Computed values

* Ca2FeReO6 in P21/c, (010) surface, 11.1 Å film: DFT (LDA) (remark: doubtful: it includes the strain energy of another functional's geometry) surface energy 1.57 J/m2
* CsRbK2Au2Sb2 in Pm, -1.5% biaxial strain in the (001) plane: DFT-r2SCAN volume 37.0 Å³/atom
* Ti2NbRu in P4/mmm: DFT-r2SCAN quadrupole coupling size (Nb) 4.29 MHz, highest NQR line (Nb) 0.716 MHz, field gradient Vzz (Ru) -0.96 ×10²¹ V/m², field gradient's asymmetry (Ru) 0.00, quadrupole coupling size (Ru) 10.7 MHz, highest NQR line (Ru) 3.21 MHz
* Ce6Ru2Hg in C2/m: DFT-r2SCAN net moment 0.00 μB/atom
* defect chalcopyrite mercury thiogallate: r2SCAN shifted to the HSE06 gap calculated onset above band gap 0.03 eV, onset of direct absorption at 10 per μm 3.58 eV, direct absorption at 589 nm 0.00 per μm, efficiency of an ideal solar cell 0.5 μm thick by direct absorption 8.8 %
* TiNb2Ge6 in C222: DFT-r2SCAN elastic constant (C11) 295 GPa, elastic constant (C12) 54.2 GPa, elastic constant (C13) 61.7 GPa, elastic constant (C22) 288 GPa, elastic constant (C23) 68.7 GPa, elastic constant (C33) 373 GPa
* BaSr5Si2O10 in Fmm2, -3.6% biaxial strain parallel to (001), zero out-of-plane strain: DFT-PBEsol lowest optical phonon at the zone centre (negative if imaginary) 57.83 cm⁻¹, mean electronic relative permittivity 3.684, long-wavelength refractive index (mean over directions) 1.919
* Tm5Sb3 in Pnma: r2SCAN+rVV10 unscreened plasma energy of free electrons 1.48 eV, least unscreened plasma energy over polarisations 1.38 eV, lowest plasmon 15.15 eV, sunlight absorbed by an opaque piece 53 %, daylight through a 10 nm film 39 %, width of hyperbolic range 0.00 eV
* CoPd2Zn in P4mm, -0.75% biaxial strain in the (001) plane: DFT-HSE06 calculated band gap 0.00 eV
* ScCu5Al7 in Imm2: DFT-r2SCAN electrons per atom (filled shells, Sc 3d) 2.1, band centre from the Fermi level (filled shells, Sc 3d) -1.98 eV, electrons per atom (filled shells, Cu 3d) 9.7, band centre from the Fermi level (filled shells, Cu 3d) -4.11 eV, electrons per atom (filled shells, Al 3p) 2.5, band centre from the Fermi level (filled shells, Al 3p) -4.20 eV
* orthorhombic perovskite scandium aluminate, vacancy on the Al sublattice, under the most favorable growth conditions for the defect: r2SCAN with HSE06 band edges formation energy with Fermi level at valence band top (charge +3) 4.51 eV, formation energy with Fermi level at valence band top (charge +1) 5.18 eV, formation energy with Fermi level at valence band top (charge -1) 7.95 eV, formation energy with Fermi level at valence band top (charge -2) 8.67 eV, formation energy with Fermi level at valence band top (charge -3) 10.29 eV
* Zr6TiRh5 in Immm: DFT-r2SCAN states at the Fermi level 0.81 per eV per atom
* Zr9C in P63/mmc: DFT-r2SCAN net moment 0.00 μB/atom
* PdSbF6 in Fm-3m, Bi dopant on a Sb site, 1 out of 4: r2SCAN+SOC density of states within about 0.4 eV of the Fermi level 0.408 states/eV per atom
* InVF6 in P-31c: r2SCAN+U shear modulus 30.2 GPa, Young's modulus 72.4 GPa, Poisson ratio 0.20, density 4.42 g/cm³, hydrostatic bulk modulus 37.4 GPa, universal anisotropy index 1.5
* PdPtIn2 in P4/mmm: DFT-r2SCAN nearest neighbours (Pd–In) 2.84 Å, nearest neighbours (Pt–In) 2.84 Å
* La2AuGe3 in Imm2: DFT-r2SCAN density 8.02 g/cm³
* BaIrSn2 in Cmcm: DFT-r2SCAN reflectance (450 nm) 39 %, reflectance (550 nm) 39 %, reflectance (633 nm) 43 %, reflectance (650 nm) 43 %
* Mg6RhAg5 in Immm: DFT-r2SCAN wavelength (dip in reflectance) 550 nm, reflectance (dip in reflectance) 62 %
* La3Au4Ga4 in Immm: DFT-r2SCAN mean Bader charge (La) 1.63 e, mean Bader charge (Au) -1.29 e, mean Bader charge (Ga) 0.06 e
* Ag2HgSiTe3Se in Cm: r2SCAN+rVV10 bulk modulus 38 GPa
* BaHgSe2 in Pmc21, N on Se's site, site 2b at 0.5 0.02 0.28: DFT-HSE06 transition level above valence band (+2/+1) 0.39 eV, transition level below conduction band (+2/+1) 1.17 eV, transition level above valence band (+1/-1) 0.89 eV, transition level below conduction band (+1/-1) 0.67 eV
* Sr2CaSnN in P4/mmm: r2SCAN+rVV10 states at the Fermi level per eV per atom of its element (Sr 4d) 0.38, states at the Fermi level per eV per atom of its element (Ca 3d) 0.21, states at the Fermi level per eV per atom of its element (Sn 5s) 0.008, states at the Fermi level per eV per atom of its element (Sn 5p) 1.39, states at the Fermi level per eV per atom of its element (N 2p) 0.40
* TiAgAl in P63/mmc, on the lattice of TiPdAl: MACE-MPA-0 (machine-learned potential) lowest optical phonon at the zone centre (negative if imaginary) 66.35 cm⁻¹